Calculated properties

Al1 In1 N2 in I-42d, No. 122
functional: HSE06
net magnetic moment: 0.00 μB per formula unit

H1 Na1 Se1 in Pmn2₁, No. 31
functional: r2SCAN
net magnetic moment: 0.00 μB per formula unit

In3 Mn2 in P4/m, No. 83
functional: PBEsol
remark: not the ground state
net magnetic moment: 6.12 μB per formula unit

Cu1 S8 V4 in F-43m, No. 216
functional: r2SCAN
net magnetic moment: 5.17 μB per formula unit

Ta3 Ti4 in P2₁/m, No. 11
functional: r2SCAN
net magnetic moment: 0.00 μB per formula unit

Co1 Mn1 Pt6 in P4/mmm, No. 123
functional: LDA
remark: other calculations of this phase find no net moment
net magnetic moment: 6.89 μB per formula unit

Ba3 Ge2 La2 Se4 in P6₃/mmc, No. 194
functional: r2SCAN+rVV10
net magnetic moment: 0.00 μB per formula unit

Au2 Cr3 Hf4 O24 Si3 in P1, No. 1
functional: r2SCAN
net magnetic moment: 0.00 μB per formula unit

Mg2 Ni1 O3 in P-3m1, No. 164
functional: HSE06
net magnetic moment: 2.00 μB per formula unit

AlAsO4 in Cmmm
functional: SCAN
net magnetic moment: 0.00 μB per formula unit

tetragonal Mn₂Sb
functional: HSE06+D3
remark: D3 may have made this false
net magnetic moment: 0.79 μB per formula unit

Ag1 N2 P1 in I-42d, No. 122
functional: HSE06
net magnetic moment: 0.00 μB per formula unit

Ge1 I2 in R-3, No. 148
functional: r2SCAN+D4
net magnetic moment: 0.00 μB per formula unit

Ca1 F6 Mn2 in P4₂/mnm, No. 136
functional: r2SCAN+U
net magnetic moment: 0.00 μB per formula unit

Mn1 Ru1 Sn2 Zn3 in Pnma, No. 62
functional: PBE
remark: another spin order may be lower
net magnetic moment: 2.56 μB per formula unit

A15 Mo₃Ir
functional: PBEsol
net magnetic moment: 0.00 μB per formula unit

rock-salt HfC in Fm-3m, No. 225
functional: PBEsol
net magnetic moment: 0.00 μB per formula unit

Fe3 Hf2 Ir1 in P6₃/mmc, No. 194
functional: r2SCAN
net magnetic moment: 0.00 μB per formula unit

H4 Th1 Y1 in I4₁/amd, No. 141
functional: PBEsol
net magnetic moment: 0.00 μB per formula unit

BaCuAs2 in Cmcm
functional: r2SCAN+rVV10
net magnetic moment: 0.00 μB per formula unit

DyBi in Fm-3m
functional: r2SCAN+rVV10
remark: 4f moments left out
net magnetic moment: 0.00 μB per formula unit

Eu1 In4 Ni1 in Cmcm, No. 63
functional: r2SCAN
net magnetic moment: 0.00 μB per formula unit

AgRhP2Se6 in P-31c
functional: r2SCAN+rVV10
net magnetic moment: 0.00 μB per formula unit

Rb2Se5 in P212121
functional: r2SCAN+rVV10
net magnetic moment: 0.00 μB per formula unit